First-principles data

- interface of CaHfO3 with LaGa0.25Sc0.75O3 (substrate: CaHfO3(001)): a dielectric-dependent hybrid with spin–orbit coupling VBM of CaHfO3 relative to LaGa0.25Sc0.75O3 -0.438 eV, calculated energy gap of CaHfO3 6.698 eV, calculated energy gap of LaGa0.25Sc0.75O3 6.397 eV